Crystal; Symmetry; System; Method; Result
monoclinic CuNi3; C2/m, monoclinic; Zn-for-Cu substitution (Zn_Cu), site fraction 1/9; DFT (PBEsol); "density of states within about 0.4 eV of the Fermi level 1.274 states/eV per atom; spin polarisation near the Fermi level -53.91 %; largest spin moment on one atom 0.662 μB"
tetragonal In3PdMg12; P4/mmm, tetragonal; -; hybrid DFT (HSE06); density of states within about 0.4 eV of the Fermi level 0.329 states/eV per atom